PET-OMat-S (machine-learned potential) run on TaCoSi (P4_2/mmc, tetragonal) finished: cell volume (6 atoms) = 91.64 Å³
DFT (PBEsol) run on NiAs-type BaO finished: cell volume (Z = 2) = 79.48 Å³
DFT (r2SCAN) run on NbRuSn (P-62m, hexagonal) finished: cell volume = 155.2 Å³, number of formula units Z = 3
SevenNet-0 (machine-learned potential) run on Co2AgAl3 (P3m1, trigonal) finished: cell volume (6 atoms) = 88.44 Å³
DFT (PBEsol) run on SiSn (P4_322, tetragonal) finished: cell volume (8 atoms) = 213.1 Å³
PET-OMAD-S+D3(BJ) (machine-learned potential) run on InTe (P63/mmc) finished: cell volume = 263.2 Å³, number of formula units Z = 4
vdW-DF3-opt1 run on LiHfRhPb (F-43m, cubic) finished: cell volume (Z = 4) = 271.5 Å³
PET-OMat-S (machine-learned potential) run on SrCu2Ge2 (I4/mmm, tetragonal) finished: cell volume (10 atoms) = 188.1 Å³
vdW-DF3-opt2 run on MgInCl3 (R-3, rhombohedral) finished: cell volume (hexagonal axes, Z = 6) = 820.2 Å³
PW91 run on CdHg4S5 (I-4m2, tetragonal) finished: cell volume = 537.7 Å³, number of formula units Z = 2
PBEsol+SOC run on BaAsH (P21/m) finished: cell volume (Z = 2) = 150.3 Å³
DFT (r2SCAN) run on Lu3HfN4 (Cmmm) finished: cell volume = 203.4 Å³, number of formula units Z = 2
DFT (PBEsol) run on CrV3C2N2 (P-6m2, hexagonal) finished: cell volume = 68.79 Å³, number of formula units Z = 1
PET-OMat-S (machine-learned potential) run on Cd3Hg3S5Te (P3m1, trigonal) finished: cell volume = 337.4 Å³, number of formula units Z = 1, volume per atom = 28.11 Å³
PBEsol+D3(BJ) run on Se3S (Im-3m, cubic) finished: cell volume = 157.5 Å³, number of formula units Z = 2
DFT (r2SCAN) run on Tl2U2O7 (Imma, orthorhombic) finished: cell volume (44 atoms) = 774.8 Å³
SevenNet-l3i5 (machine-learned potential) run on In2GaAlO6 (R3) finished: cell volume (hexagonal axes, 30 atoms) = 336.4 Å³
DFT (r2SCAN) run on Mg2Te3O8 (C2/c, monoclinic) finished: cell volume = 759.7 Å³, number of atoms in the cell = 52, volume per atom = 14.61 Å³
DFT (r2SCAN) run on ScAg4 (I4/m) finished: cell volume = 177.4 Å³, number of formula units Z = 2, volume per atom = 17.74 Å³
DFT (PBEsol) run on Sn2GeC (P-4m2, tetragonal) finished: cell volume = 86.66 Å³, number of atoms in the cell = 4
PET-MAD-S 1.6 (machine-learned potential) run on vacancy-ordered double perovskite Rb2PtCl6 (Fm-3m) finished: cell volume (36 atoms) = 1001 Å³
DFT (r2SCAN) run on LiPd2B (R-3m, rhombohedral) finished: cell volume (hexagonal axes, 12 atoms) = 165.2 Å³
rigid-ion Morse (force field) run on Ba6ZrO8 (Fm-3m, cubic) finished: cell volume = 1265 Å³, number of atoms in the cell = 60
DFT (r2SCAN) run on Co5Cu3Al2 (Pm, monoclinic) (remark: doubtful) finished: cell volume (Z = 1) = 118.2 Å³
PBEsol+D3(BJ) run on Ga2AlP2Sb (I-4m2, tetragonal) finished: cell volume (Z = 2) = 269.8 Å³
r2SCANh run on Ra2SiS4 (Pnma, orthorhombic) finished: cell volume (28 atoms) = 780.1 Å³
DFT (r2SCAN) run on Ni3BeSi4 (R-3m, rhombohedral) finished: cell volume (hexagonal axes) = 283.9 Å³, number of formula units Z = 3
DFT (PBEsol) run on YPtBi (F-43m) finished: cell volume (12 atoms) = 293.8 Å³
r2SCAN+rVV10 run on AgIn5Se4S4 (P-42m, tetragonal) finished: cell volume (Z = 1) = 375.9 Å³, volume per atom = 26.85 Å³
PET-OMat-S (machine-learned potential) run on SrPtGe3 (I4mm) finished: cell volume = 211.4 Å³, number of atoms in the cell = 10, volume per atom = 21.14 Å³
HSE06+D3(BJ) run on TaNb5C3Te6 (Cm, monoclinic) finished: cell volume = 555.1 Å³, number of atoms in the cell = 30
DFT (r2SCAN) run on SiO2 (Cc, monoclinic) finished: cell volume = 359.8 Å³, number of atoms in the cell = 24, volume per atom = 14.99 Å³